DFT results

CuZn(110)/N-ended tungsten carbide-type TaN(10−12) by r2SCAN+rVV10 -> work of separation 1.74 J/m², work of adhesion (at most twice the metal's surface energy) 1.74 J/m², contact angle 86 degrees, spacing 1.49 Å
P6222 NbSi2(10-11) on P63/mmc Ru(0001), fit 2 by r2SCAN+rVV10 -> work of separation 4.34 J/m², shortest distance across 2.31 Å, contact potential -0.616 eV
Al(110) on top of Co2MnGe(110) by r2SCAN+rVV10 -> work of separation 3.35 J/m², shortest distance across 2.40 Å, contact potential -0.446 eV
P-3m1 SrZn2As2(0001) on Pnma BiF3(100) by r2SCAN+rVV10 -> work of separation 0.73 J/m², shortest distance across 2.04 Å, interface dipole -0.31 eV
AlAs(110) on top of YScO3(001) by r2SCAN+rVV10 -> work of separation 2.03 J/m², shortest distance across 1.83 Å, interface dipole 1.72 eV
P21/c Ba2TiO4(001) on Fm-3m BaO(100) by r2SCAN+rVV10 -> work of separation 0.630 J/m², shortest distance across 2.61 Å, interface dipole -0.0856 eV
Au(110) on top of InVO4(112) by r2SCAN+rVV10 (remark: this method failed a lab check: work of separation) -> work of separation 1.00 J/m²
cubic GeTe(110) on top of Lu2Ti2O7(110) by r2SCAN+rVV10 -> work of separation 0.53 J/m², shortest distance across 1.83 Å, interface dipole 1.07 eV
Cu(110) on top of CuBSe2(110) by r2SCAN+rVV10 (remark: this method failed a lab check: work of separation) -> work of separation 1.27 J/m²
RuSe2(100) on top of YCuO2(11-22) by r2SCAN+rVV10 -> work of separation 1.03 J/m², shortest distance across 2.07 Å, interface dipole 0.44 eV
Pt(100) on top of Y3Ge5(001) by r2SCAN+rVV10 -> work of separation 5.00 J/m², shortest distance across 2.43 Å, contact potential 1.36 eV
Rb2PtC2(10-10) on top of Bi2SiO5(110), lattice match 2 by r2SCAN+rVV10 -> work of separation 0.665 J/m², shortest distance across 2.66 Å, interface dipole -1.93 eV
In(101) on Na2O(111) (antifluorite structure) by r2SCAN+rVV10 (remark: this method failed its lab check) -> work of separation 0.57 J/m², work of adhesion (at most twice the metal's surface energy) 0.57 J/m², contact angle 84 degrees
P63/mmc Ti2AlC(0001) on C2/c YNbO4(010) by r2SCAN+rVV10 (remark: this method failed a lab check: work of separation) -> work of separation 2.72 J/m²
GaSb(110) on top of NaAlF4(010) by r2SCAN+rVV10 -> work of separation 0.16 J/m², shortest distance across 3.19 Å, interface dipole 0.17 eV
hexagonal NbN(10-10) on top of Li2Se(111), lattice match 2 by r2SCAN+rVV10 (remark: this method failed a lab check: work of separation) -> work of separation 0.461 J/m²
NbRh3(110) on top of cubic La2O3(110) by r2SCAN+rVV10 (remark: this method failed a lab check: work of separation) -> work of separation 2.44 J/m²
Pnma Sb2Se3(100) on F-43m BeSe(100) by r2SCAN+rVV10 -> work of separation 0.35 J/m², shortest distance across 2.18 Å, interface dipole -0.87 eV
TiSi2(001) (Cmcm) on top of Sr2Ru3O10(100) by r2SCAN+rVV10 -> work of separation 2.90 J/m², shortest distance across 1.68 Å, contact potential 0.359 eV
Al3Sc(111) on AlF3(01−12) (rhombohedral trifluoride structure) by r2SCAN+rVV10 (remark: this method failed a lab check: a work of adhesion's change between two substrates) -> work of separation 0.58 J/m², work of adhesion (at most twice the metal's surface energy) 0.58 J/m², contact angle 128 degrees
Ge2As2Te5(0001) on top of ferroelectric orthorhombic HfO2(100) by r2SCAN+rVV10 -> work of separation 0.38 J/m², shortest distance across 3.08 Å, interface dipole -0.46 eV
hexagonal MoTe2(0001) on top of BeSe(111)A by r2SCAN+rVV10 -> work of separation 0.40 J/m², shortest distance across 2.85 Å, interface dipole -0.66 eV
NaH(100) on top of Ca3BiN(100) by r2SCAN+rVV10 -> work of separation 0.541 J/m², shortest distance across 2.34 Å, interface dipole -0.321 eV
TbMg(100) on top of ZrSi(010) by r2SCAN+rVV10 -> work of separation 2.38 J/m², shortest distance across 3.01 Å, contact potential -1.67 eV
Ba3P4(010) on top of SmSI(0001) by r2SCAN+rVV10 -> work of separation 0.26 J/m², shortest distance across 3.60 Å, interface dipole -0.88 eV
PtSe2(0001) on top of MgGeO3(11-1) by r2SCAN+rVV10 (remark: this method failed a lab check: work of separation) -> work of separation 0.31 J/m²
PrCd(100) on top of Na(110) by r2SCAN+rVV10 -> work of separation 1.09 J/m², shortest distance across 3.01 Å, contact potential 1.07 eV
IrSi(011) on top of rhombohedral InSe(0001) by r2SCAN+rVV10 (remark: this method failed a lab check: work of separation) -> work of separation 0.47 J/m²
Fm-3m Ag(110) on Pm-3n W(110) by r2SCAN+rVV10 -> work of separation 3.15 J/m², shortest distance across 2.71 Å, contact potential -0.524 eV
NiSi(011) on top of NiGe(011) by r2SCAN+rVV10 -> work of separation 3.36 J/m², shortest distance across 2.32 Å, contact potential 0.04 eV
Rh(100) on top of Sr3Ti2O7(001) by r2SCAN+rVV10 (remark: this method failed a lab check: work of separation) -> work of separation 1.43 J/m²
Ca2SnO4(010) on top of Zn2SnO4(001) [spinel (100)] by r2SCAN+rVV10 -> work of separation 2.85 J/m², shortest distance across 2.05 Å, interface dipole -1.94 eV